Simulation summary

Within r²SCAN, ThC₆ (R-3m, No. 166) is found to have a conventional cell volume (hexagonal axes, 21 atoms) of 228.5 Å³.
Within r2SCAN+D3(BJ), β-indium monoselenide is found to have a conventional cell volume of 237.4 Å³ and a number of atoms in the cell of 8.
Mg2ZnS3 (Cmc21) was studied in r²SCAN, where its conventional cell volume equals 517.7 Å³, its number of formula units Z equals 4 and its volume per atom equals 21.57 Å³.
Within r²SCAN, dicobalt boride (Co₂B) (Pnma, No. 62) is found to have a conventional cell volume of 104.2 Å³ and a number of atoms in the cell of 12.
rock-salt ZrC (Fm-3m) was studied in PBEsol, where its conventional cell volume equals 101.8 Å³ and its number of formula units Z equals 4.
Within MACE-MPA-0 (machine-learned potential), Mg₂PN₃ (Cmc2₁, No. 36) is found to have a conventional cell volume of 265.1 Å³ and a number of atoms in the cell of 24.
MnZrF₆·5H₂O (C2, No. 5) was studied in r2SCAN+U+rVV10, where its conventional cell volume (92 atoms) equals 848.2 Å³.
cubic cesium perchlorate was studied in r²SCAN, where its conventional cell volume equals 492.5 Å³, its number of formula units Z equals 4 and its volume per atom equals 20.52 Å³.
Within r²SCAN, Ti₄MoRh₃ (I4/mmm, No. 139) is found to have a conventional cell volume of 237.4 Å³ and a number of formula units Z of 2.
Within SevenNet-l3i5 (machine-learned potential), CuZnP2O7 (C2/c) is found to have a conventional cell volume (Z = 4) of 498.3 Å³ and a volume per atom of 11.32 Å³.
Within r2SCAN+U, Ba₄Fe₃TiO₁₂ (Im-3, No. 204) is found to have a conventional cell volume of 503.2 Å³, a number of formula units Z of 2 and a volume per atom of 12.58 Å³.
Ni₃Ga (I4/mmm, No. 139) was studied in r²SCAN, where its conventional cell volume equals 88.45 Å³ and its number of atoms in the cell equals 8.
Within r²SCAN, FeAlCrO₄ (Imma, No. 74) is found to have a conventional cell volume of 279.7 Å³ and a number of formula units Z of 4.
SnGeSi4 (I-4m2) was studied in PBEsol, where its conventional cell volume (Z = 2) equals 270.7 Å³.
Within r2SCAN-L, CuGaBr₄ (I-4, No. 82) (remark: doubtful: it relaxed to a cell whose proportions differ from the given one's by over 8%) is found to have a conventional cell volume of 348.1 Å³, a number of formula units Z of 2 and a volume per atom of 29.00 Å³.
Within r2SCAN+rVV10, Ba4NI4F (Pnnm) is found to have a conventional cell volume (40 atoms) of 1452 Å³.